film of BN(0001) [P63/mmc] on CdSe(0001)A [P63mc] by r²SCAN+rVV10 => work of separation 0.35 J/m², shortest distance across 3.21 Å, interface dipole -0.63 eV
film of InAs(110) [F-43m] on CsPbF3(110) [Pm-3m] by r²SCAN+rVV10 => work of separation 0.56 J/m², shortest distance across 2.16 Å, interface dipole 1.35 eV
F-43m BeTe(110) on Fm-3m ZrO2(110) by r²SCAN+rVV10 => work of separation 0.897 J/m², shortest distance across 1.51 Å, interface dipole 1.83 eV
Fm-3m Ag(111) on Cm ScAl3N4(010) [wurtzite (11-20)] by r²SCAN+rVV10 (remark: this method failed a lab check: work of separation) => work of separation 1.10 J/m²
film of WN(10-10) [P-6m2] on TaN(10-10) [P-6m2] by r²SCAN+rVV10 => work of separation 3.50 J/m², shortest distance across 2.14 Å, contact potential -0.372 eV
film of WC(10-10) [P-6m2] on Gd2BiO2(103) [I4/mmm] by r²SCAN+rVV10 => work of separation 1.75 J/m², shortest distance across 1.48 Å, contact potential 1.69 eV
P63/mmc Hf3Al3C5(0001) on I-42d AgGaSe2(101) by r²SCAN+rVV10 (remark: this method failed a lab check: work of separation) => work of separation 1.79 J/m²
K(110)/V2C(111) (ζ-Fe2N structure) interface by r²SCAN+rVV10 => work of separation 1.01 J/m², work of adhesion (at most twice the metal's surface energy) 0.26 J/m², contact angle 0 degrees, spacing 1.98 Å
Mo(110)/TiO2(001) (anatase structure) interface by r²SCAN+rVV10 (remark: this method failed a lab check: a work of adhesion's change between two substrates) => work of separation 2.18 J/m², work of adhesion (at most twice the metal's surface energy) 2.18 J/m², contact angle 111 degrees
film of TiSi(210) [Pnma] on KAlF4(001) [P4/mbm] by r²SCAN+rVV10 (remark: this method failed a lab check: work of separation) => work of separation 0.21 J/m²
P-6m2 WN(0001) on P21/c La2SiO5(100) by r²SCAN+rVV10 (remark: this method failed a lab check: work of separation) => work of separation 1.75 J/m²
P63/mmc Ta2AlC(0001) on I-42d AgAlSe2(103) by r²SCAN+rVV10 (remark: this method failed a lab check: work of separation) => work of separation 2.65 J/m²
film of Hf3AlN(010) [Cmcm] on YMg(110) [Pm-3m] by r²SCAN+rVV10 => work of separation 2.75 J/m², shortest distance across 2.94 Å, contact potential 0.62 eV
film of TlInSe2(100) [I4/mcm] on Mg3Sb2(10-11) [P-3m1] by r²SCAN+rVV10 => work of separation 0.40 J/m², shortest distance across 2.64 Å
film of MgO(100) [Fm-3m] on KAs(001) [P212121] by r²SCAN+rVV10 => work of separation 0.29 J/m², shortest distance across 2.67 Å, interface dipole 0.83 eV
film of TbZn(110) [Pm-3m] on PtSn2(111) [Fm-3m] by r²SCAN+rVV10 => work of separation 2.05 J/m², shortest distance across 2.61 Å, contact potential -0.651 eV
film of Ta2Ni(101) [I4/mcm] on CuInTe2(103) [I-42d] by r²SCAN+rVV10 (remark: this method failed a lab check: work of separation) => work of separation 2.55 J/m²
film of Na(100) [Im-3m] on TaIr3(100) [Pm-3m] by r²SCAN+rVV10 => work of separation 1.95 J/m², shortest distance across 2.86 Å, contact potential -2.33 eV
Pt3Sn(111)/SiO2(110) (rutile structure) interface by r²SCAN+rVV10 (remark: this method failed a lab check: a work of adhesion's change between two substrates) => work of separation 0.75 J/m², work of adhesion (at most twice the metal's surface energy) 0.75 J/m², contact angle 124 degrees
film of Ta2Se(001) [P4/nmm] on CdTe(100) [F-43m] by r²SCAN+rVV10 (remark: this method failed a lab check: work of separation) => work of separation 0.387 J/m²
film of Co(0001) [P63/mmc] on CaF2(111) [Fm-3m] by r²SCAN+rVV10 (remark: this method failed a lab check: work of separation) => work of separation 0.498 J/m²
film of MoSe2(0001) [P63/mmc] on Bi2MoO6(100) [Pca21] by r²SCAN+rVV10 => work of separation 0.35 J/m², shortest distance across 2.98 Å, interface dipole -0.37 eV
P42/m PdS(110) on Fm-3m K2Pt(110), fit 2 by r²SCAN+rVV10 => work of separation 1.21 J/m², shortest distance across 2.18 Å, interface dipole 3.36 eV
I-42d CuAlSe2(103) on R-3m Sr3V2O8(01-15) by r²SCAN+rVV10 => work of separation 1.34 J/m², shortest distance across 1.80 Å, interface dipole 2.38 eV
film of Ag3PO4(110) [P-43n] on SiC(110) [F-43m] by r²SCAN+rVV10 => work of separation 2.36 J/m², shortest distance across 1.70 Å, interface dipole -0.89 eV
film of Ti(10-10) [P63/mmc] on Sr4P2O(001) [I4/mmm], coincidence cell 2 by r²SCAN+rVV10 (remark: this method failed a lab check: work of separation) => work of separation 1.91 J/m²
film of Ir(100) [Fm-3m] on ZrH2(101) [I4/mmm] by r²SCAN+rVV10 => work of separation 4.64 J/m², shortest distance across 1.79 Å, contact potential 1.92 eV
film of Pd7Se2(001) [P21/c] on CuAlS2(110) [I-42d] by r²SCAN+rVV10 (remark: this method failed a lab check: work of separation) => work of separation 1.27 J/m²
film of TaC(100) [Fm-3m] on Nb5Te4(110) [I4/m] by r²SCAN+rVV10 => work of separation 0.92 J/m², shortest distance across 2.16 Å, contact potential -0.13 eV
film of SrS(100) [Fm-3m] on GdInO3(10-10) [P63cm] by r²SCAN+rVV10 => work of separation 1.66 J/m², shortest distance across 2.48 Å, interface dipole -0.109 eV
film of Co2MnSi(110) [Fm-3m] on MgAl2O4(110) [Fd-3m] by r²SCAN+rVV10 (remark: this method failed a lab check: work of separation) => work of separation 1.49 J/m²
Fm-3m Mg2Si(111) on Fm-3m BaF2(111) by r²SCAN+rVV10 => work of separation 1.14 J/m², shortest distance across 1.99 Å, interface dipole 1.53 eV